{"formula": "Sn₅Se₄Te", "sg": "I4/mmm", "xc": "HSE06", "unit cell volume [Å³]": 565.0, "number of formula units Z": 2}
{"formula": "Ba₂Ca₂ZnCu", "sg": "Amm2", "xc": "LDA", "remark": "doubtful: it relaxed to a cell whose proportions differ from the given one's by over 8%", "unit cell volume [Å³]": 368.4, "number of formula units Z": 2, "volume per atom [Å³]": 30.70}
{"formula": "NaB₂NbO₆", "sg": "R3̄", "xc": "N12", "volume of the unit cell (hexagonal axes) [Å³]": 328.8, "number of formula units Z": 3, "volume per atom [Å³]": 10.96}
{"formula": "chalcopyrite CuGaSe₂", "xc": "GGA-PBEsol", "unit-cell volume (16 atoms) [Å³]": 347.4, "volume per atom [Å³]": 21.71}
{"formula": "HfSn₂GeO₈", "sg": "P2/m", "xc": "MACE-MPA-0 (machine-learned potential)", "unit cell volume (12 atoms) [Å³]": 142.8}
{"formula": "GdCo₃B₂", "sg": "P6/mmm", "xc": "r²SCAN", "cell volume (Z = 1) [Å³]": 64.98}
{"formula": "BaYbB₂O₆", "sg": "R3̄", "xc": "OFR2", "unit cell volume (hexagonal axes) [Å³]": 410.4, "number of atoms in the cell": 30}
{"formula": "MgZnSn₂O₆", "sg": "R3", "xc": "PET-OMAD-S (machine-learned potential)", "unit-cell volume (hexagonal axes) [Å³]": 341.6, "number of atoms in the cell": 30}